1. Ba₂VO₄ [P2₁/c]: r²SCAN+DMFT on the frontier bands at 600 K z component of the instantaneous local moment in frontier-band DMFT 1 Bohr magnetons